formula; space group; case; theory; lower limit of the electrochemical stability window vs. Li [V]; theoretical Li capacity of the first reduction plateau [mAh/g]; oxidative decomposition voltage relative to lithium metal [V]; Qox (first step, Li extraction) [mAh/g]
Li2MgF4; No. 74; metal: Li; DFT (r2SCAN); 0.59; 469; 6.34; 469